## CrF3 [R-3c], (11-20) facet, outermost layer 2 F, subsurface F
r2SCAN+U results
calculated surface gap: 2.64 eV